First-principles data

At the r2SCAN level, rhombohedral Hf2InC (R-3m, rhombohedral) shows a lowest zone-centre optic mode frequency (negative when imaginary) of 83.11 cm-1. According to r2SCAN, orthorhombic Zr2Ta2SiGe (Imma, orthorhombic) (-1% biaxial strain in the (001) plane) has a lowest zone-centre optic mode frequency (negative when imaginary) of 63.09 cm-1. According to HISS, monoclinic Y2C3N6 (C2/m, monoclinic) (-3% biaxial strain in the (001) plane) has a lowest zone-centre optic mode frequency (negative when imaginary) of 120.8 cm-1. According to r2SCAN, trigonal InCdGaF6 (P312, trigonal) (+3.6% biaxial strain in the (0001) plane) has a lowest zone-centre optic mode frequency (negative when imaginary) of 50.58 cm-1, an orientationally averaged electronic relative permittivity εr,∞ of 2.702 and an orientationally averaged refractive index in the long-wavelength limit of 1.644.